When CdZn3S2Se2 (Pmm2) is calculated with Stillinger-Weber (force field), the cell volume V is 179.5 Å³ and the number of atoms in the cell is 8.

When CdI2-type calcium diiodide (P-3m1, No. 164) is calculated with HSE06+D3, the cell volume V (3 atoms) is 126.6 Å³ and the volume per atom is 42.20 Å³.

When YCo3Si7 (R-3c, No. 167) is calculated with DFT (r2SCAN), the cell volume V (hexagonal axes) is 873.8 Å³ and the number of atoms in the cell is 66.

We ran r2SCAN+rVV10 on LiCu3HfS4 (R3m, No. 160) and found that its cell volume V (hexagonal axes, 27 atoms) is 446.6 Å³.

We ran SCAN0 on LiInSeTe (R3m, No. 160) and found that its cell volume V (hexagonal axes) is 351.2 Å³ and its number of atoms in the cell is 12.

When Ta4CrW3N4 (I4mm) is calculated with DFT (r2SCAN), the cell volume V (24 atoms) is 290.2 Å³.

When Al4GeS7 (Pmn21) is calculated with DFT (r2SCAN), the cell volume V is 573.6 Å³ and the number of atoms in the cell is 24.

We ran DFT (r2SCAN) on Ti2Sn (P63/mmc) and found that its cell volume V (6 atoms) is 109.2 Å³.

We ran PET-OMAD-S (machine-learned potential) on ordered Mg0.5Zn0.5Se (R3m, No. 160) and found that its cell volume V (hexagonal axes) is 290.6 Å³ and its number of atoms in the cell is 12.

When hexagonal cadmium monosulfide is calculated with AM05, the cell volume V is 100.4 Å³ and the number of atoms in the cell is 4.

We ran DFT (PBEsol) on Cs5RbAu4I2 (C2/m) and found that its cell volume V is 1147 Å³ and its number of formula units Z is 2.

When InSiTe3 (P-31m, No. 162) is calculated with rev-vdW-DF2, the cell volume V is 312.3 Å³ and the number of formula units Z is 2.

When TlCrOsO6 (P312, No. 149) is calculated with PET-OMat-S (machine-learned potential), the cell volume V is 134.8 Å³, the number of formula units Z is 1 and the volume per atom is 14.98 Å³.

We ran DFT (PBEsol) on MnAg3Pt5 (Imm2, No. 44) and found that its cell volume V (Z = 2) is 274.9 Å³.

When CsCl-type GdAg (Pm-3m, No. 221) is calculated with PET-OMat-S (machine-learned potential), the cell volume V is 50.09 Å³ and the number of atoms in the cell is 2.

We ran r2SCAN+rVV10 on KHgBi (P63/mmc, No. 194) and found that its cell volume V is 213.4 Å³ and its number of formula units Z is 2.

We ran DFT (r2SCAN) on K5CuSb2 (R-3m, No. 166) and found that its cell volume V (hexagonal axes) is 859.4 Å³ and its number of atoms in the cell is 24.

When RuGe20Te2 (P-3m1) is calculated with r2SCANh, the cell volume V (23 atoms) is 530.8 Å³.

When copper indium ditelluride (Pmc21, No. 26) is calculated with r2SCAN+rVV10, the cell volume V is 238.6 Å³ and the number of atoms in the cell is 8.

We ran DFT (PBEsol) on RhO2 (Pa-3) and found that its cell volume V is 111.5 Å³ and its number of formula units Z is 4.

We ran DFT (r2SCAN) on La4NiPt3Si4 (C2) and found that its cell volume V (Z = 2) is 522.7 Å³ and its volume per atom is 21.78 Å³.

We ran DFT (r2SCAN) on RbNaPdC2 (P3m1) and found that its cell volume V (Z = 1) is 115.9 Å³ and its volume per atom is 23.19 Å³.

We ran DFT (PBE) on Ru3MnO8 (C2/m, No. 12) and found that its cell volume V is 248.4 Å³, its number of atoms in the cell is 24 and its volume per atom is 10.35 Å³.

We ran r2SCAN+rVV10 on C16H16BrNO (P21, No. 4) and found that its cell volume V is 671.3 Å³, its number of formula units Z is 2 and its volume per atom is 9.590 Å³.